{"compound": "rhombohedral samarium(III) formate", "space_group": "R3m, #160", "method": "r2SCAN", "non-polar reference's energy above the crystal [meV/atom]": 1075}
{"compound": "orthorhombic strontium magnesium bismuth antimonide Sr₂MgBiSb", "space_group": "Cmc2₁, #36", "method": "r²SCAN+rVV10", "non-polar reference's energy above the crystal [meV/atom]": 53.5}